Simulation summary

r²SCAN gives the (110) cubic BiRb3 surface in Fm-3m, No. 225 (12.6 Å thin film) a CBM depth below vacuum of 2.12 eV.

HSE gives tetragonal TlInTe2 in I4/mcm an electronic contribution to the dielectric constant of 10.9, a refractive index of 3.30, a refractive index anisotropy (Δn) of 0.181, an optical reflectivity at photon energies below Eg of 0.286 and a high-frequency polarizability α∞ of 24.0 Å³ per formula unit.

rev-vdW-DF2 predicts that BaAg2Si2 (barium silver silicide) in I4/mmm, No. 139 has a mean atomic volume of 21.9 Å³/atom.

r2SCAN+rVV10 gives Si–Zn–La–O glass (21.8 at.% Si, 10.2 at.% Zn, 5.6 at.% La and 62.3 at.% O) (remark: a learned potential made the glass) an optical relative permittivity ε_opt of 2.85 and a zero-frequency dielectric constant of 8.72.

r²SCAN gives Fr2NaScF6 (francium sodium scandium fluoride) in Fm-3m, No. 225 a mean Bader charge on francium atoms of 0.93 e, a mean Bader charge on sodium atoms of 0.92 e, a mean Bader charge on scandium atoms of 2.23 e and a mean Bader charge on fluorine atoms of -0.84 e.

r²SCAN gives Si incorporated on the As sublattice neighboring Si incorporated on the As sublattice (Si_As–Si_As) in zincblende AsGa a minimum energy found with respect to the nearest pair for charge -2 and defect–defect distance 5.67 Å of -0.09 eV.

r2SCAN + SOC predicts that As8Te9 in R-3m (remark: The undoped crystal's own electrons and holes change the coefficient by 10 μV/K or more up to 10¹⁹ per cm³ at 300 K, up to 10²⁰ at 600 K and up to 10²⁰ at 900 K, and the second set's often at heavier doping and lower temperature too. Those values, of which some even have their sign reversed, hang on the overlap, and on giving electrons and holes the same relaxation time. r2SCAN can close a real gap. HSE06 gives these bands no gap) has an intrinsic thermopower at room temperature of -24 μV/K.

r2SCAN+rVV10 and r2SCAN predicts that KPrS4Si in P2_1, No. 4 (remark: signs depend on the cell's orientation) has a piezoelectric constant d14 of -1.5 pC/N, a piezoelectric constant d16 of -3.4 pC/N, a piezoelectric constant d21 of 0.0 pC/N, a piezoelectric constant d22 of 14.4 pC/N, a piezoelectric constant d23 of -4.5 pC/N and a piezoelectric constant d25 of -2.3 pC/N.

r2SCAN+rVV10 predicts that t-ZrO2(100)/rhombohedral CdCN2(01-12) has an interface separation energy of 1.67 J m⁻², a d_min (film–substrate) of 2.30 Å and an interface dipole Δ of 0.0599 eV.

r²SCAN gives the AuPb3/β-Ga2O3(100) metal-semiconductor junction an interfacial energy γ of 1.04 J m⁻².

r²SCAN predicts that the Pd-Au-Al compound PdAu3Al in C2/m, No. 12 has a magnitude of e²qQ/h at the Al site of 6.26 MHz and a max. NQR freq. (Al) of 1.74 MHz.

r²SCAN predicts that La4Zn3Si (lanthanum zinc silicide) in P4/mmm, No. 123 has a mean La Bader volume of 25.1 Å^3, a mean Zn Bader volume of 27.6 Å^3 and a mean Si Bader volume of 28.2 Å^3.

MS1 predicts that ScAlTa2O8 in Imm2 has a me* of 0.97 m₀.

r²SCAN predicts that Co3PdN (cobalt palladium nitride) in Pm-3m, No. 221 has an intensity reflection coefficient at 450 nm of 47 %, an intensity reflection coefficient at 550 nm of 59 %, an intensity reflection coefficient at 633 nm of 55 % and an intensity reflection coefficient at 650 nm of 55 %.

r²SCAN gives Lu2ZnS4 (lutetium zinc sulfide) in Pnma, No. 62 a Pugh's ratio B/G of 2.15, a longitudinal wave velocity of 4.60 km/s, a transverse sound velocity of 2.47 km/s, an average sound velocity of 2.76 km/s, a θD of 290 K and a theoretical minimum κL of 0.66 W/mK.

r²SCAN predicts that CaCu3Rh4O12 (calcium copper rhodium oxide) in Im-3, No. 204 has a tensile strain at maximum stress of 28 % and a theoretical tensile strength σ_max in the cubic [001] direction of 24.7 GPa.

r2SCAN+rVV10 gives Tl2BaNbBr8 (thallium barium niobium bromide) in P2/m, No. 10 an in-plane me* of 3.2 m₀, an electron effective mass mn* (density of states) of 2.1 m₀, a conduction band effective density of states Nc at room temperature of 7.6e+19 cm^-3, an energy separation to the next conduction band of the same spin of 0.10 eV, a density of states effective mass of holes of 17 m₀ and an effective DOS Nv (T = 300 K) of 1.7e+21 cm^-3.

r2SCAN+rVV10 gives Bi2S3 (bismuth sulfide) in R-3m, No. 166 a calculated monolayer bandgap Eg of 1.41 eV, a calculated monolayer direct band gap of 1.76 eV and a calculated Eg (monolayer, with SOC) of 0.82 eV.

r2SCAN+SOC predicts that the (001) F8SiSr2 surface in C2/m, No. 12 (8.7 Å thin film) (remark: doubtful: it includes the strain energy of another functional's geometry) has a surface energy σ of 0.59 J m⁻².

HSE gives the Mg-La-Al compound MgLa3Al2 in P4/mmm, No. 123 a calculated energy gap of 0.00 eV.

optB88-vdW gives TiCuGe (titanium copper germanide) in P4/nmm, No. 129 (with the lattice vectors of ZrCuGe) a mean density of states in a window of roughly ±0.2 eV centred on EF of 0.626 states/eV per atom.

HSE predicts that the S 2p3/2 core level of GeLi2S4Sr in I-42m, No. 121 has a binding energy with respect to the top of the valence band of 160.01 eV.

r2SCAN+rVV10 shifted to the HSE06 gap predicts that C18H28N2Si2 in P-1, No. 2 has an optical absorption edge at 1 μm⁻¹ (direct transitions only) of 3.86 eV, a calculated onset energy in excess of the band gap Eg of 0.01 eV, an optical absorption edge at 10 μm⁻¹ (direct transitions only) of 3.86 eV, a direct contribution to the absorption coefficient at 589 nm of 0.00 per μm and an ideal PCE at 0.5 μm absorber thickness (direct transitions only) of 0.2 %.

GGA-PBEsol predicts that the Mn-Fe-Al compound MnFe2Al3 in P4/mmm, No. 123 (at 8 gigapascals) has an a-axis lattice constant of 2.811 Å, a c-axis lattice parameter of 8.627 Å, a density ρ of 6.030 g/cm^3, an avg. NN distance rNN of 2.431 Å, a minimum distance from Mn to its nearest neighbors of 2.519 Å and a longest Mn–X distance (X = first-shell neighbor) of 2.908 Å.